Within HSE06 with spin–orbit coupling, holes in ZrRhBi (F-43m) is found to have a Seebeck coefficient at 900 K (doping 1e+18 per cm³) of 643 μV/K, a Seebeck coefficient at 900 K (doping 1e+19 per cm³) of 460 μV/K, a Seebeck coefficient at 900 K (doping 1e+20 per cm³) of 269 μV/K and a Seebeck coefficient at 900 K (doping 1e+21 per cm³) of 118 μV/K.

Negative charge carriers (e⁻) in ZrCuGeAs (P4/nmm) was studied in r²SCAN with spin–orbit coupling (remark: The undoped crystal's own electrons and holes change the coefficient by 10 μV/K or more up to 10²¹ per cm³ at 300 K, up to 10²¹ at 600 K and up to 10²¹ at 900 K, and the second set's often at heavier doping and lower temperature too. Those values hang on the overlap, and on giving electrons and holes the same relaxation time. r2SCAN can close a real gap), where its Seebeck coefficient at 900 K (doping 1e+18 per cm³) equals -17 μV/K, its Seebeck coefficient at 900 K (doping 1e+19 per cm³) equals -17 μV/K, its Seebeck coefficient at 900 K (doping 1e+20 per cm³) equals -18 μV/K and its Seebeck coefficient at 900 K (doping 1e+21 per cm³) equals -22 μV/K.

Within HSE06 with spin–orbit coupling, negative charge carriers (e⁻) in LiAlTe2 (I-42d) is found to have a Seebeck coefficient at 900 K (doping 1e+18 per cm³) of -661 μV/K, a Seebeck coefficient at 900 K (doping 1e+19 per cm³) of -464 μV/K, a Seebeck coefficient at 900 K (doping 1e+20 per cm³) of -279 μV/K and a Seebeck coefficient at 900 K (doping 1e+21 per cm³) of -135 μV/K.

P-type carriers in Ag2GeP2 (I-42d) was studied in HSE06 with spin–orbit coupling, where its Seebeck coefficient at 900 K (doping 1e+18 per cm³) equals 5 μV/K, its Seebeck coefficient at 900 K (doping 1e+19 per cm³) equals 142 μV/K and its Seebeck coefficient at 900 K (doping 1e+20 per cm³) equals 103 μV/K.

Within r²SCAN with spin–orbit coupling, p-type carriers in Hf2Pt2InSb (I-42d) (remark: The undoped crystal's own electrons and holes change the coefficient by 10 μV/K or more up to 10¹⁸ per cm³ at 900 K, and the second set's often at heavier doping and lower temperature too. Those values hang on the gap, and on giving electrons and holes the same relaxation time. HSE06 gives these bands a gap of 1.10 eV) is found to have a Seebeck coefficient at 900 K (doping 1e+18 per cm³) of 302 μV/K, a Seebeck coefficient at 900 K (doping 1e+19 per cm³) of 474 μV/K, a Seebeck coefficient at 900 K (doping 1e+20 per cm³) of 288 μV/K and a Seebeck coefficient at 900 K (doping 1e+21 per cm³) of 114 μV/K.

Holes in SrInAs (Pnma) was studied in HSE06 with spin–orbit coupling, where its Seebeck coefficient at 900 K (doping 1e+18 per cm³) equals 1 μV/K, its Seebeck coefficient at 900 K (doping 1e+19 per cm³) equals 2 μV/K, its Seebeck coefficient at 900 K (doping 1e+20 per cm³) equals 14 μV/K and its Seebeck coefficient at 900 K (doping 1e+21 per cm³) equals 33 μV/K.

Negative charge carriers (e⁻) in Li2MgSi (P-43m) was studied in r²SCAN with spin–orbit coupling (remark: The undoped crystal's own electrons and holes change the coefficient by 10 μV/K or more up to 10¹⁹ per cm³ at 600 K and up to 10²⁰ at 900 K, and the second set's often at heavier doping and lower temperature too. Those values, of which some even have their sign reversed, hang on the gap, and on giving electrons and holes the same relaxation time. r2SCAN usually makes a gap too narrow. HSE06 gives these bands a gap of 0.49 eV), where its Seebeck coefficient at 900 K (doping 1e+18 per cm³) equals 81 μV/K, its Seebeck coefficient at 900 K (doping 1e+19 per cm³) equals 25 μV/K, its Seebeck coefficient at 900 K (doping 1e+20 per cm³) equals -200 μV/K and its Seebeck coefficient at 900 K (doping 1e+21 per cm³) equals -94 μV/K.

Electrons in AgZrF5 (Immm) was studied in HSE06 with spin–orbit coupling, where its Seebeck coefficient at 900 K (doping 1e+18 per cm³) equals -676 μV/K, its Seebeck coefficient at 900 K (doping 1e+19 per cm³) equals -480 μV/K, its Seebeck coefficient at 900 K (doping 1e+20 per cm³) equals -297 μV/K and its Seebeck coefficient at 900 K (doping 1e+21 per cm³) equals -179 μV/K.

Holes in Hg2Cd2ZnTe5 (I-4m2) was studied in HSE06 with spin–orbit coupling, where its Seebeck coefficient at 900 K (doping 1e+18 per cm³) equals 234 μV/K, its Seebeck coefficient at 900 K (doping 1e+19 per cm³) equals 388 μV/K, its Seebeck coefficient at 900 K (doping 1e+20 per cm³) equals 208 μV/K and its Seebeck coefficient at 900 K (doping 1e+21 per cm³) equals 76 μV/K.

Within r²SCAN with spin–orbit coupling, p-type carriers in LiSmCu2P2 (P-3m1) (remark: The undoped crystal's own electrons and holes change the coefficient by 10 μV/K or more up to 10²¹ per cm³ at 300 K, up to 10²¹ at 600 K and up to 10²¹ at 900 K, and the second set's often at heavier doping and lower temperature too. Those values, of which some even have their sign reversed, hang on the overlap, and on giving electrons and holes the same relaxation time. r2SCAN can close a real gap. In the DFT code and without spin-orbit coupling, HSE06 gives these bands no gap) is found to have a Seebeck coefficient at 900 K (doping 1e+18 per cm³) of -5 μV/K, a Seebeck coefficient at 900 K (doping 1e+19 per cm³) of -5 μV/K, a Seebeck coefficient at 900 K (doping 1e+20 per cm³) of -1 μV/K and a Seebeck coefficient at 900 K (doping 1e+21 per cm³) of 35 μV/K.

Negative charge carriers (e⁻) in As2S5 (C2/c) was studied in HSE06 with spin–orbit coupling, where its Seebeck coefficient at 900 K (doping 1e+18 per cm³) equals -732 μV/K, its Seebeck coefficient at 900 K (doping 1e+19 per cm³) equals -534 μV/K, its Seebeck coefficient at 900 K (doping 1e+20 per cm³) equals -337 μV/K and its Seebeck coefficient at 900 K (doping 1e+21 per cm³) equals -148 μV/K.

P-type carriers in PbZrO3 (Cm) was studied in HSE06 with spin–orbit coupling, where its Seebeck coefficient at 900 K (doping 1e+18 per cm³) equals 689 μV/K, its Seebeck coefficient at 900 K (doping 1e+19 per cm³) equals 492 μV/K, its Seebeck coefficient at 900 K (doping 1e+20 per cm³) equals 301 μV/K and its Seebeck coefficient at 900 K (doping 1e+21 per cm³) equals 140 μV/K.

Within r²SCAN with spin–orbit coupling, negative charge carriers (e⁻) in YScN2 (P4/mmm) (remark: The undoped crystal's own electrons and holes change the coefficient by 10 μV/K or more up to 10¹⁸ per cm³ at 600 K and up to 10¹⁹ at 900 K, and the second set's often at heavier doping and lower temperature too. Those values hang on the gap, and on giving electrons and holes the same relaxation time. r2SCAN usually makes a gap too narrow. HSE06 gives these bands a gap of 0.97 eV) is found to have a Seebeck coefficient at 900 K (doping 1e+18 per cm³) of -136 μV/K, a Seebeck coefficient at 900 K (doping 1e+19 per cm³) of -252 μV/K, a Seebeck coefficient at 900 K (doping 1e+20 per cm³) of -206 μV/K and a Seebeck coefficient at 900 K (doping 1e+21 per cm³) of -71 μV/K.

P-type carriers in KMgSb (P4/nmm) was studied in r²SCAN with spin–orbit coupling, where its Seebeck coefficient at 900 K (doping 1e+18 per cm³) equals 653 μV/K, its Seebeck coefficient at 900 K (doping 1e+19 per cm³) equals 456 μV/K, its Seebeck coefficient at 900 K (doping 1e+20 per cm³) equals 264 μV/K and its Seebeck coefficient at 900 K (doping 1e+21 per cm³) equals 110 μV/K.

P-type carriers in SrLaMgNbO6 (I-4) was studied in r²SCAN with spin–orbit coupling, where its Seebeck coefficient at 900 K (doping 1e+18 per cm³) equals 873 μV/K, its Seebeck coefficient at 900 K (doping 1e+19 per cm³) equals 675 μV/K, its Seebeck coefficient at 900 K (doping 1e+20 per cm³) equals 477 μV/K and its Seebeck coefficient at 900 K (doping 1e+21 per cm³) equals 281 μV/K.

Within r²SCAN with spin–orbit coupling, negative charge carriers (e⁻) in Mg2AlSbO6 (R3) is found to have a Seebeck coefficient at 900 K (doping 1e+18 per cm³) of -528 μV/K, a Seebeck coefficient at 900 K (doping 1e+19 per cm³) of -332 μV/K and a Seebeck coefficient at 900 K (doping 1e+20 per cm³) of -152 μV/K.

Within HSE06 with spin–orbit coupling, negative charge carriers (e⁻) in Sr4Bi2O (I4mm) is found to have a Seebeck coefficient at 900 K (doping 1e+18 per cm³) of -491 μV/K, a Seebeck coefficient at 900 K (doping 1e+19 per cm³) of -314 μV/K and a Seebeck coefficient at 900 K (doping 1e+20 per cm³) of -159 μV/K.

P-type carriers in SrMgF4 (Cmcm) was studied in r²SCAN with spin–orbit coupling (remark: The holes are so heavy that they may hop rather than move in bands, which the calculation assumes), where its Seebeck coefficient at 900 K (doping 1e+18 per cm³) equals 896 μV/K, its Seebeck coefficient at 900 K (doping 1e+19 per cm³) equals 698 μV/K, its Seebeck coefficient at 900 K (doping 1e+20 per cm³) equals 500 μV/K and its Seebeck coefficient at 900 K (doping 1e+21 per cm³) equals 301 μV/K.

P-type carriers in monoclinic Ga2S3 (Cc) was studied in r²SCAN with spin–orbit coupling, where its Seebeck coefficient at 900 K (doping 1e+18 per cm³) equals 756 μV/K, its Seebeck coefficient at 900 K (doping 1e+19 per cm³) equals 558 μV/K, its Seebeck coefficient at 900 K (doping 1e+20 per cm³) equals 360 μV/K and its Seebeck coefficient at 900 K (doping 1e+21 per cm³) equals 167 μV/K.

Negative charge carriers (e⁻) in wurtzite GeSi (P63mc) was studied in HSE06 with spin–orbit coupling, where its Seebeck coefficient at 900 K (doping 1e+18 per cm³) equals -637 μV/K, its Seebeck coefficient at 900 K (doping 1e+19 per cm³) equals -534 μV/K, its Seebeck coefficient at 900 K (doping 1e+20 per cm³) equals -338 μV/K and its Seebeck coefficient at 900 K (doping 1e+21 per cm³) equals -149 μV/K.

P-type carriers in cubic BaZrO3 (Pm-3m) was studied in r²SCAN with spin–orbit coupling, where its Seebeck coefficient at 900 K (doping 1e+18 per cm³) equals 862 μV/K, its Seebeck coefficient at 900 K (doping 1e+19 per cm³) equals 664 μV/K, its Seebeck coefficient at 900 K (doping 1e+20 per cm³) equals 466 μV/K and its Seebeck coefficient at 900 K (doping 1e+21 per cm³) equals 269 μV/K.

Negative charge carriers (e⁻) in rock salt ScP was studied in HSE06 with spin–orbit coupling, where its Seebeck coefficient at 900 K (doping 1e+18 per cm³) equals -13 μV/K, its Seebeck coefficient at 900 K (doping 1e+19 per cm³) equals -13 μV/K, its Seebeck coefficient at 900 K (doping 1e+20 per cm³) equals -14 μV/K and its Seebeck coefficient at 900 K (doping 1e+21 per cm³) equals -22 μV/K.

Within HSE06 with spin–orbit coupling, electrons in MgGaAlSe4 (I-4) is found to have a Seebeck coefficient at 900 K (doping 1e+18 per cm³) of -502 μV/K, a Seebeck coefficient at 900 K (doping 1e+19 per cm³) of -313 μV/K, a Seebeck coefficient at 900 K (doping 1e+20 per cm³) of -182 μV/K and a Seebeck coefficient at 900 K (doping 1e+21 per cm³) of -115 μV/K.

Within r²SCAN with spin–orbit coupling, holes in LuGaO3 (P63cm) (remark: The holes are so heavy that they may hop rather than move in bands, which the calculation assumes) is found to have a Seebeck coefficient at 900 K (doping 1e+18 per cm³) of 853 μV/K, a Seebeck coefficient at 900 K (doping 1e+19 per cm³) of 654 μV/K, a Seebeck coefficient at 900 K (doping 1e+20 per cm³) of 456 μV/K and a Seebeck coefficient at 900 K (doping 1e+21 per cm³) of 259 μV/K.